Simulation summary

| Formula | Symmetry | Functional | Remark | Result |
|---|---|---|---|---|
| orthorhombic MnAl<sub>2</sub>O<sub>4</sub> | Imma | r2SCAN+U | - | nearest-neighbour Al–O distance 1.78 Å; nearest-neighbour Mn–O distance 2.10 Å |
| trigonal InTiTe<sub>2</sub> | P-3m1 | r2SCAN+rVV10 | - | free-carrier plasma energy without interband screening 2.63 eV; minimum principal-axis bare plasma energy ħω_p,min 2.47 eV; lowest plasmon energy 15.23 eV; solar absorptance of an opaque sample 59 %; visible light transmittance of a 10 nm film 37 %; hyperbolic bandwidth 0.00 eV |
| rhombohedral Ba2AuN | R3m | PET-MAD-S 1.6 (machine-learned potential) | without LO-TO splitting | ω<sub>max</sub>(Γ) 328 1/cm |
| La3TcO7 | Cmcm | DFT-r2SCAN | - | maximum sphere-projected spin moment 1.03 Bohr magnetons; average spin splitting in the highest 1 eV of occupied states 0.006 eV; average spin splitting in the lowest 1 eV of unoccupied states 0.002 eV; altermagnetic stabilisation energy, min E<sub>other</sub> − min E<sub>AM</sub> 0.4 meV per magnetic atom |
| tetragonal Na<sub>2</sub>H<sub>4</sub>InO<sub>4</sub>Cl | P4/nmm | DFT-HSE06 | - | calculated band-gap energy 5.2 eV |
| Ti4CdC2P | P-6m2 | r2SCAN+SOC | - | atomic volume 14 Å³ per atom |
| monoclinic Cu<sub>2</sub>SeCl<sub>2</sub> | C2/c | DFT-r2SCAN | - | Cu 3d orbital occupancy per atom 9.6; E<sub>F</sub>-referenced center of mass of the occupied Cu 3d partial DOS -2.43 eV; Se 4p orbital occupancy per atom 4.5; E<sub>F</sub>-referenced center of mass of the occupied Se 4p partial DOS -3.51 eV; Cl 3p orbital occupancy per atom 5.6; E<sub>F</sub>-referenced center of mass of the occupied Cl 3p partial DOS -3.81 eV |
| orthorhombic Rb<sub>2</sub>LiYSb<sub>2</sub> | Ibam | r2SCAN with spin–orbit coupling | - | VB spin splitting 0.00 meV; k-linear spin-splitting coefficient of the valence band 0.00 eV Å; conduction-band spin splitting 0.00 meV; conduction-band spin-splitting coefficient α 0.00 eV Å |